Computed values

| Compound | Symmetry | Functional | Remark | Result |
|---|---|---|---|---|
| LiCaCd | Imm2, #44 | r2SCAN | - | unit cell volume 309.8 Å³; number of atoms in the cell 12 |
| MgGe2TiTe5 | P3m1, #156 | rev-vdW-DF2 | - | cell volume 248.3 Å³; number of atoms in the cell 9 |
| Pt3Au2 | R-3m, #166 | PBEsol | - | unit cell volume (hexagonal axes) 236.1 Å³; number of formula units Z 3 |
| Na2PdCl6 | P2_1/c, #14 | HSE06+D3 | - | cell volume 394.0 Å³; number of formula units Z 2 |
| Li2Ru6Ag5Ge2Si3 | P4/mmm, #123 | r2SCAN | - | unit cell volume 252.4 Å³; number of formula units Z 1 |
| SnO2 | P4_2/nmc, #137 | PBE | - | unit cell volume 72.25 Å³; number of formula units Z 2 |
| PbBr2 | P4_2/mnm, #136 | PBEsol | - | conventional cell volume (Z = 2) 224.4 Å³ |
| BiSb3O6 | P1, #1 | rev-vdW-DF2 | - | unit cell volume 178.7 Å³; number of formula units Z 1; volume per atom 17.87 Å³ |
| SrGe(BO3)2 | R-3, #148 | r2SCAN | - | conventional cell volume (hexagonal axes) 325.5 Å³; number of atoms in the cell 30 |
| ZrFeSi | Pnma, #62 | r2SCAN | - | volume of the unit cell (Z = 4) 184.9 Å³ |
| Dy2B4O9 | P-1, #2 | HSE06 | - | cell volume V (Z = 2) 274.5 Å³ |
| Ca8PtGe15O40 | Cm, #8 | r²SCANh | - | unit cell volume 1381 Å³; number of atoms in the cell 128 |
| hcp Ag | P6_3/mmc, #194 | EAM (force field) | - | unit cell volume 34.20 Å³; number of atoms in the cell 2 |
| MnPt2 | I4_1/amd, #141 | r2SCAN | - | volume of the conventional unit cell 358.1 Å³; number of atoms in the cell 24 |
| Zn6GeO8 | Fm-3m, #225 | PBEsol | - | volume of the unit cell (Z = 4) 616.3 Å³ |
| Lu(H2PO2)3 | R-3, #148 | r2SCAN | - | unit-cell volume (hexagonal axes, Z = 6) 1166 Å³ |
| BaCaZn2Si2 | P-3m1 | HSE06 | - | cell volume V 144.1 Å³; number of formula units Z 1; volume per atom 24.02 Å³ |
| Ta3Nb2Ni | Cmmm, #65 | r2SCAN | - | volume of the unit cell (Z = 2) 200.9 Å³; volume per atom 16.75 Å³ |
| RhCuAl | Fmmm, #69 | PBEsol | - | unit cell volume (24 atoms) 373.3 Å³ |
| MgBe2ZnS4 | P-42m | PET-OMat-S (machine-learned potential) | - | volume of the unit cell 142.7 Å³; number of formula units Z 1 |
| Cu2TlAlS4 | I-4, #82 | PBEsol | - | unit cell volume 317.0 Å³; number of formula units Z 2 |
| MgGdGa | P-62m | r2SCAN | - | volume of the conventional unit cell 206.7 Å³; number of atoms in the cell 9 |
| Nb3Co8Zn | P3m1 | HSE06 | doubtful | unit cell volume 159.5 Å³; number of formula units Z 1 |
| Er(SO4)(OH) | P21/c | r2SCAN | - | unit cell volume (64 atoms) 689.3 Å³; volume per atom 10.77 Å³ |